{"formula": "HfSiO4", "sg": "P-6m2", "case": "-4.5% biaxial strain in the (0001) plane, other dimensions held", "xc": "GGA-PBEsol", "softest optical mode frequency at q = 0 (negative if unstable) [cm-1]": -198.5, "mean high-frequency relative permittivity": 2.244, "long-wavelength index of refraction (isotropic average)": 1.498, "optical anisotropy Δn (ne − no)": 0.016, "expt.": "unstrained HfSiO4 (phase not stated): electronic permittivity = 3.8"}
{"formula": "rock-salt calcium monoselenide", "sg": "Fm-3m", "case": "+2% biaxial strain in the (001) plane", "xc": "GGA-PBEsol", "softest optical mode frequency at q = 0 (negative if unstable) [cm-1]": 156.3, "lattice thermal conductivity at 300 K, averaged over x, y and z [W m-1 K-1]": 11.62, "κL perpendicular to c at 300 K [W m-1 K-1]": 10.43, "κL,c(300 K) [W m-1 K-1]": 13.99, "average κL at 300 K (isotopically pure) [W m-1 K-1]": 12.48}
{"formula": "WMoGe", "sg": "P3m1", "xc": "PET-OMat-S (machine-learned potential)", "softest optical mode frequency at q = 0 (negative if unstable) [cm-1]": 31.26}
{"formula": "zinc-blende ZnS", "case": "+0.5% uniaxial strain along [111]", "xc": "GGA-PBEsol", "softest optical mode frequency at q = 0 (negative if unstable) [cm-1]": 278.4, "lattice thermal conductivity at 300 K, averaged over x, y and z [W m-1 K-1]": 40.49, "κL perpendicular to c at 300 K [W m-1 K-1]": 40.56, "κL,c(300 K) [W m-1 K-1]": 40.34, "average κL at 300 K (isotopically pure) [W m-1 K-1]": 46.53, "expt.": "unstrained ZnS (sphalerite, F-43m): thermal conductivity = 26.6 W/(m K) (single crystal, 273 K); unstrained ZnS (zincblende, F-43m): thermal conductivity = 26.4 W/(m K) (273 K, mineral), thermal conductivity = 0.26 W/(cm K) (300 K)"}
{"formula": "CdPbO3", "sg": "R-3c", "xc": "GGA-PBEsol", "softest optical mode frequency at q = 0 (negative if unstable) [cm-1]": -168.8}
{"formula": "ordered Ge0.25Si0.75", "sg": "P3m1", "xc": "DFT-LDA", "softest optical mode frequency at q = 0 (negative if unstable) [cm-1]": 82.00}
{"formula": "W7Ta", "sg": "P-4m2", "xc": "GFN1-xTB (tight binding)", "softest optical mode frequency at q = 0 (negative if unstable) [cm-1]": 28.32}
{"formula": "α-trimagnesium diantimonide", "case": "at 4 GPa", "xc": "GGA-PBEsol", "softest optical mode frequency at q = 0 (negative if unstable) [cm-1]": 83.79}
{"formula": "Y2ScInN4", "sg": "P4mm", "xc": "PET-OMAD-S (machine-learned potential)", "softest optical mode frequency at q = 0 (negative if unstable) [cm-1]": 83.94}
{"formula": "In3Al2NSb4", "sg": "R3m", "xc": "PET-OMat-S (machine-learned potential)", "softest optical mode frequency at q = 0 (negative if unstable) [cm-1]": 19.49}
{"formula": "HfPtSi2", "sg": "Pmc21", "xc": "GGA-PBEsol", "softest optical mode frequency at q = 0 (negative if unstable) [cm-1]": 25.74}
{"formula": "antifluorite disodium selenide", "case": "+1.5% uniaxial strain along [001]", "xc": "GGA-PBEsol", "softest optical mode frequency at q = 0 (negative if unstable) [cm-1]": 155.8, "lattice thermal conductivity at 300 K, averaged over x, y and z [W m-1 K-1]": 4.014, "κL perpendicular to c at 300 K [W m-1 K-1]": 4.000, "κL,c(300 K) [W m-1 K-1]": 4.042, "average κL at 300 K (isotopically pure) [W m-1 K-1]": 4.055}
{"formula": "TiWN2", "sg": "P-6m2", "xc": "GGA-PBEsol", "softest optical mode frequency at q = 0 (negative if unstable) [cm-1]": 227.8}
{"formula": "Ta2VWC2", "sg": "P3m1", "xc": "GGA-PBEsol", "softest optical mode frequency at q = 0 (negative if unstable) [cm-1]": 74.30}
{"formula": "Zr2Sn3O10", "sg": "Cmmm", "xc": "rigid-ion Morse (force field)", "softest optical mode frequency at q = 0 (negative if unstable) [cm-1]": 85.69}
{"formula": "AuPd2In", "sg": "P3m1", "xc": "r²SCAN", "softest optical mode frequency at q = 0 (negative if unstable) [cm-1]": 49.97}
{"formula": "AgAuSn", "sg": "I4/mmm", "xc": "GGA-PBEsol", "softest optical mode frequency at q = 0 (negative if unstable) [cm-1]": 40.27}
{"formula": "HfSiC2", "sg": "P-4m2", "xc": "LAK", "softest optical mode frequency at q = 0 (negative if unstable) [cm-1]": 232.9}
{"formula": "ordered Hf0.5Zr0.5N", "sg": "R3m", "xc": "GGA-PBEsol", "softest optical mode frequency at q = 0 (negative if unstable) [cm-1]": 113.3}
{"formula": "TaW4", "sg": "C2/m", "xc": "EAM (force field)", "softest optical mode frequency at q = 0 (negative if unstable) [cm-1]": 101.4}
{"formula": "rock-salt barium monosulfide", "sg": "Fm-3m", "case": "+0.8% biaxial strain in the (001) plane", "xc": "PET-OMat-S+D3(BJ) (machine-learned potential)", "softest optical mode frequency at q = 0 (negative if unstable) [cm-1]": 136.5, "lattice thermal conductivity at 300 K, averaged over x, y and z [W m-1 K-1]": 6.310, "κL perpendicular to c at 300 K [W m-1 K-1]": 6.056, "κL,c(300 K) [W m-1 K-1]": 6.817, "average κL at 300 K (isotopically pure) [W m-1 K-1]": 6.344}
{"formula": "ordered AlP0.5Sb0.5", "sg": "P-4m2", "case": "at 1 GPa", "xc": "GGA-PBEsol", "softest optical mode frequency at q = 0 (negative if unstable) [cm-1]": 87.00, "lattice thermal conductivity at 300 K, averaged over x, y and z [W m-1 K-1]": 31.62, "κL perpendicular to c at 300 K [W m-1 K-1]": 35.44, "κL,c(300 K) [W m-1 K-1]": 23.99, "average κL at 300 K (isotopically pure) [W m-1 K-1]": 32.33}
{"formula": "cristobalite-type BPO4", "sg": "I-4", "case": "at 1.5 GPa", "xc": "GGA-PBEsol", "softest optical mode frequency at q = 0 (negative if unstable) [cm-1]": 232.7, "lattice thermal conductivity at 300 K, averaged over x, y and z [W m-1 K-1]": 52.09, "κL perpendicular to c at 300 K [W m-1 K-1]": 54.36, "average κL at 300 K (isotopically pure) [W m-1 K-1]": 52.34}
{"formula": "indium monophosphide (InP)", "case": "-1% uniaxial strain along [111]", "xc": "DFT-LDA", "softest optical mode frequency at q = 0 (negative if unstable) [cm-1]": 310.8}